{"formula": "tetragonal LaOF (100)/monoclinic In6S7 (100) interface, lattice match 2", "xc": "r2SCAN+rVV10", "work of interfacial separation [J m⁻²]": 0.623, "minimum interfacial distance [Å]": 2.19, "dipole-induced potential shift at the interface [eV]": -1.75}
{"formula": "rhombohedral B (11-20)/cubic ZnSe (110) interface", "xc": "r2SCAN+rVV10", "work of interfacial separation [J m⁻²]": 1.27, "minimum interfacial distance [Å]": 1.97, "dipole-induced potential shift at the interface [eV]": -1.04}
{"formula": "cubic Li2S (111)/rhombohedral RbNdS2 (0001) interface", "xc": "r2SCAN+rVV10", "work of interfacial separation [J m⁻²]": 0.51, "minimum interfacial distance [Å]": 2.51, "dipole-induced potential shift at the interface [eV]": 3.83}
{"formula": "hexagonal MgB2 (10-11)/rhombohedral BiFeO3 (11-20) interface", "xc": "r2SCAN+rVV10", "remark": "this method failed a lab check: work of separation", "work of interfacial separation [J m⁻²]": 2.67}
{"formula": "cubic Ir (100)/tetragonal BaWO4 (001) interface", "xc": "r2SCAN+rVV10", "remark": "this method failed a lab check: work of separation", "work of interfacial separation [J m⁻²]": 1.27}
{"formula": "Ru (0001)–Li3PO4 (010) (lithiophosphate type) interface", "xc": "r2SCAN+rVV10", "remark": "this method failed a lab check: a work of adhesion's change between two substrates", "work of separation (WoS) [J m⁻²]": 0.830, "work of adhesion Wad (at most 2γ_metal) [J m⁻²]": 0.827, "angle of contact [deg]": 138}
{"formula": "cubic SrTl (110)/cubic La2O3 (110) interface", "xc": "r2SCAN+rVV10", "remark": "this method failed a lab check: work of separation", "work of interfacial separation [J m⁻²]": 1.21}
{"formula": "I4/mcm Nb5Si3(100) on I4/mmm Ba4As2O(001)", "xc": "r2SCAN+rVV10", "remark": "this method failed a lab check: work of separation", "work of interfacial separation [J m⁻²]": 1.62}
{"formula": "cubic Mo3Ge (100)/cubic MgSe (100) interface", "xc": "r2SCAN+rVV10", "remark": "this method failed a lab check: work of separation", "work of interfacial separation [J m⁻²]": 1.27}
{"formula": "trigonal BaMg2P2 (0001)/rhombohedral Ba3Nb2O8 (0001) interface", "xc": "r2SCAN+rVV10", "work of interfacial separation [J m⁻²]": 0.99, "minimum interfacial distance [Å]": 2.05, "dipole-induced potential shift at the interface [eV]": 3.13}
{"formula": "cubic TiN (100)/orthorhombic CuSbS2 (001) interface", "xc": "r2SCAN+rVV10", "remark": "this method failed a lab check: work of separation", "work of interfacial separation [J m⁻²]": 1.01}
{"formula": "hexagonal Ti2AlC (0001)/cubic ZnS (110) interface", "xc": "r2SCAN+rVV10", "remark": "this method failed a lab check: work of separation", "work of interfacial separation [J m⁻²]": 2.98}
{"formula": "orthorhombic FeSe2 (101)/tetragonal BaTiO3 (110) interface", "xc": "r2SCAN+rVV10", "work of interfacial separation [J m⁻²]": 0.840, "minimum interfacial distance [Å]": 1.95, "dipole-induced potential shift at the interface [eV]": 1.09}
{"formula": "Ir (111)–PbWO4 (101) (scheelite type) interface", "xc": "r2SCAN+rVV10", "remark": "this method failed a lab check: a work of adhesion's change between two substrates", "work of separation (WoS) [J m⁻²]": 0.74, "work of adhesion Wad (at most 2γ_metal) [J m⁻²]": 0.74, "angle of contact [deg]": 138}
{"formula": "Bi (0001)–B-ended VB2 (0001) (aluminium diboride type) interface", "xc": "r2SCAN+rVV10", "work of separation (WoS) [J m⁻²]": 1.00, "work of adhesion Wad (at most 2γ_metal) [J m⁻²]": 0.62, "angle of contact [deg]": 0, "metal–substrate distance [Å]": 2.51}
{"formula": "orthorhombic SrSn (010)/hexagonal Sc2O2S (0001) interface", "xc": "r2SCAN+rVV10", "remark": "this method failed a lab check: work of separation", "work of interfacial separation [J m⁻²]": 0.60}